VASP (PBEsol) run on ZnTe:Sb,S ([Sb] = 10^17 cm⁻³, [S] = 10^17.5 cm⁻³) grown at 900 °C with anion share 0.1 finished: log10 of the free hole concentration p in cm⁻³ = 18.01, log10 of the compensating charge density in e/cm³ = 13.99, thermodynamic supersaturation = -0.730 eV
Our DFT code (r2SCAN) run on 550 °C-annealed GaAs with a GaP content of 50% and beryllium doping of 10^18.55 cm⁻³ (growth conditions: 800 °C, anion share 0.57, 10^−1 bar hydrogen) finished: log10 of the free hole concentration p in cm⁻³ = 18.55, EA − EV = 0.0297 eV, log10 of the compensating charge density in e/cm³ = 12.05, thermodynamic supersaturation = -0.787 eV
Our DFT code (r2SCAN) run on ZnSe–ZnTe mixed crystal with 50% ZnTe and Li impurities at a density of 10^16 cm⁻³ (growth conditions: 800 °C, anion share 0.5) finished: log10 of the free hole concentration p in cm⁻³ = 17.07, log10 of the compensating charge density in e/cm³ = 12.15, log10 of the solubility limit in cm⁻³ = 20.06, thermodynamic supersaturation = -1.15 eV
Our DFT code (r2SCAN) run on silicon containing 10^20.4 gallium atoms per cm³ and grown at 900 °C finished: log10 of the free hole concentration p in cm⁻³ = 20.40, EA − EV = 0.0398 eV, thermodynamic supersaturation = 0.158 eV
VASP (PBEsol) run on BAs doped to 10^19.05 cm⁻³ with beryllium and grown at 900 °C with the anion chemical potential a fraction 1 of the way from the anion-poor to the anion-rich limit finished: log10 of the free hole concentration p in cm⁻³ = 19.05, EA − EV = 0.0454 eV, log10 of the solubility limit in cm⁻³ = 19.87, thermodynamic supersaturation = -0.366 eV
HSE with exchange set by host (25% Si, 33% Ge) run on germanium containing 10^19.8 gallium atoms per cm³ and grown at 900 °C finished: log10 of the free hole concentration p in cm⁻³ = 19.80, EA − EV = 0.00983 eV
Our DFT code (r2SCAN) run on ZnTe doped to 10^20.6 cm⁻³ with lithium and grown at 1000 °C with the anion chemical potential a fraction 1 of the way from the anion-poor to the anion-rich limit finished: log10 of the free hole concentration p in cm⁻³ = 20.45, log10 of the solubility limit in cm⁻³ = 20.75, thermodynamic supersaturation = -0.0417 eV
VASP (PBEsol with hybrid band edges) run on WS2 doped to 10^20.7 cm⁻³ with tantalum and grown at 1000 °C with the anion chemical potential a fraction 0.5 of the way from the anion-poor to the anion-rich limit finished: log10 of the free hole concentration p in cm⁻³ = 20.70, thermodynamic supersaturation = 0.147 eV
VASP (PBEsol) run on ZnTe:Cu,S ([Cu] = 10^17.26 cm⁻³, [S] = 10^17.5 cm⁻³) grown at 1000 °C with anion share 0.75 finished: log10 of the free hole concentration p in cm⁻³ = 19.19, log10 of the compensating charge density in e/cm³ = 13.53, log10 of the solubility limit in cm⁻³ = 20.51, thermodynamic supersaturation = -0.825 eV
VASP (PBEsol with hybrid band edges) run on InP with 30% GaP, doped with 10^19.6 cm⁻³ Mg, grown at 1000 °C with anion share 0.4 finished: log10 of the free hole concentration p in cm⁻³ = 18.34, log10 of the solubility limit in cm⁻³ = 19.39, thermodynamic supersaturation = 0.0373 eV
VASP (PBEsol) run on WS2 doped with carbon to 10^15.6 atoms/cm³ and grown at a temperature of 900 °C (anion share 1) finished: log10 of the free hole concentration p in cm⁻³ = 10.43, thermodynamic supersaturation = 0.903 eV
HSE06 defect energies with mass action run on MoTe2 doped to 10^19.5 cm⁻³ with niobium and grown at 800 °C with the anion chemical potential a fraction 0.8 of the way from the anion-poor to the anion-rich limit finished: log10 of the free hole concentration p in cm⁻³ = 18.93, thermodynamic supersaturation = -0.581 eV
VASP (PBEsol with hybrid band edges) run on CuI with 40% CuBr, doped with 10^18.5 cm⁻³ Li, grown at 275 °C with anion share 1 finished: log10 of the free hole concentration p in cm⁻³ = 18.62, log10 of the compensating charge density in e/cm³ = 17.98
VASP (PBEsol with hybrid band edges) run on 450 °C-annealed ZnTe with a MgTe content of 3% and phosphorus doping of 10^18.3 cm⁻³ (growth conditions: 1000 °C, anion share 0.25, 10^0 bar hydrogen) finished: log10 of the free hole concentration p in cm⁻³ = 18.07, log10 of the compensating charge density in e/cm³ = 16.2, log10 of the solubility limit in cm⁻³ = 19.30, thermodynamic supersaturation = -0.513 eV
VASP (PBEsol with hybrid band edges) run on 475 °C-annealed GaAs with a GaP content of 42% and zinc doping of 10^19.3 cm⁻³ (growth conditions: 1000 °C, anion share 0.6, 10^−1 bar hydrogen) finished: log10 of the free hole concentration p in cm⁻³ = 19.29, EA − EV = 0.0319 eV, thermodynamic supersaturation = -0.383 eV
VASP (PBEsol) run on MoS2 doped to 10^19.5 cm⁻³ with niobium and grown at 700 °C with the anion chemical potential a fraction 0 of the way from the anion-poor to the anion-rich limit finished: log10 of the free hole concentration p in cm⁻³ = 19.04, thermodynamic supersaturation = -0.197 eV
VASP (PBEsol with hybrid band edges) run on CuI, doped with 10^19.25 cm⁻³ Na, grown at 250 °C with anion share 0.6 finished: log10 of the free hole concentration p in cm⁻³ = 18.59, EA − EV = 0.150 eV, log10 of the compensating charge density in e/cm³ = 17.28, log10 of the solubility limit in cm⁻³ = 16.31, thermodynamic supersaturation = 0.305 eV
VASP (PBEsol) run on GaAs with 10% GaP, doped with 10^18.85 cm⁻³ Be, grown at 1000 °C with anion share 0.5 and 10^−1 bar of hydrogen, annealed at 475 °C finished: log10 of the free hole concentration p in cm⁻³ = 18.85
VASP (PBEsol) run on GaSb grown in a hydrogen ambient (10^−1 bar, 700 °C, anion share 1) with Be at a doping level of 10^20.37 cm⁻³ and given a post-growth anneal at 400 °C finished: log10 of the free hole concentration p in cm⁻³ = 20.37, EA − EV = 0.0100 eV, thermodynamic supersaturation = -0.138 eV
VASP (PBEsol with hybrid band edges) run on CuGaSe2 with Mg impurities at 10^18 cm⁻³, obtained under growth conditions of T = 600 °C, anion share 1 and Cu share 0.8 finished: log10 of the free hole concentration p in cm⁻³ = 17.57, log10 of the compensating charge density in e/cm³ = 20.04
Our DFT code (r2SCAN) run on GaP doped to 10^19.6 cm⁻³ with beryllium and grown at 1000 °C with the anion chemical potential a fraction 0.3 of the way from the anion-poor to the anion-rich limit finished: log10 of the free hole concentration p in cm⁻³ = 19.60, log10 of the compensating charge density in e/cm³ = 15.54, thermodynamic supersaturation = -0.314 eV
HSE (25% exact exchange in Si, 33% in Ge) defect energies with mass action run on Ge with 50% Si, doped with 10^19.5 cm⁻³ Ga, grown at 900 °C finished: log10 of the free hole concentration p in cm⁻³ = 19.50, thermodynamic supersaturation = -0.394 eV
HSE06 defect energies with mass action run on WSe2, doped with 10^19.7 cm⁻³ Ta, grown at 1100 °C with anion share 0.3 finished: log10 of the free hole concentration p in cm⁻³ = 18.77, log10 of the solubility limit in cm⁻³ = 20.99, thermodynamic supersaturation = -0.863 eV
Our DFT code (r2SCAN) run on Si with 45% Ge, doped with 10^19.5 cm⁻³ Ga, grown at 600 °C finished: log10 of the free hole concentration p in cm⁻³ = 19.50, EA − EV = 0.0257 eV, log10 of the solubility limit in cm⁻³ = 20.27, thermodynamic supersaturation = -0.295 eV
VASP (PBEsol with hybrid band edges) run on 4H-SiC co-doped with Al (10^19.95 cm⁻³) and Ge (10^20.7 cm⁻³) and grown at 2075 °C with an anion share of 0.9 finished: log10 of the free hole concentration p in cm⁻³ = 18.11, EA − EV = 0.354 eV, log10 of the compensating charge density in e/cm³ = 17.47, thermodynamic supersaturation = 0.0480 eV
VASP (PBEsol) run on GaAs with 40% GaP, doped with 10^18.7 cm⁻³ Be, grown at 850 °C with anion share 0.7 finished: log10 of the free hole concentration p in cm⁻³ = 18.70, thermodynamic supersaturation = -0.776 eV
HSE06 defect energies in mass action run on 4H-SiC, doped with 10^20.2 cm⁻³ Al, grown at 2000 °C with anion share 1 and 10^−1 bar of hydrogen, annealed at 1200 °C (remark: hydrogen from H2 or its compound with the anion, whichever gives it the lower chemical potential) finished: log10 of the free hole concentration p in cm⁻³ = 19.21, log10 of the compensating charge density in e/cm³ = 17.4, thermodynamic supersaturation = 0.103 eV
Our DFT code (r2SCAN) run on Si_(1−x)Ge_x (x = 8%) doped with 10^19.5 cm⁻³ Ga and grown at 900 °C finished: log10 of the free hole concentration p in cm⁻³ = 19.50, EA − EV = 0.0373 eV, thermodynamic supersaturation = -0.298 eV
VASP (PBEsol) run on sodium-doped SnSe with a dopant concentration of 10^19.8 cm⁻³, grown at 700 °C with anion share 1 and a hydrogen partial pressure of 10^−3 bar finished: log10 of the free hole concentration p in cm⁻³ = 20.50, EA − EV = 0.00147 eV, thermodynamic supersaturation = -0.371 eV
Our DFT code (r2SCAN) run on 4H-SiC with gallium doping of 10^18.3 cm⁻³ for a growth temperature of 1800 °C and an anion share of 1 finished: log10 of the free hole concentration p in cm⁻³ = 17.50, EA − EV = 0.183 eV, log10 of the compensating charge density in e/cm³ = 12.09
VASP (PBEsol with hybrid band edges) run on SnS, doped with 10^18.68 cm⁻³ Na, grown at 340 °C with anion share 1 finished: log10 of the free hole concentration p in cm⁻³ = 18.78, thermodynamic supersaturation = -0.294 eV
HSE06 defect energies in mass action run on aluminum-doped 4H-SiC with a doping concentration of 10^20.25 cm⁻³, annealed at 1200 °C after growth at 2000 °C, an anion share of 1 and a hydrogen pressure of 10^−1 bar (remark: hydrogen from H2 or its compound with the anion, whichever gives it the lower chemical potential) finished: log10 of the free hole concentration p in cm⁻³ = 19.29, log10 of the compensating charge density in e/cm³ = 17.55, thermodynamic supersaturation = 0.147 eV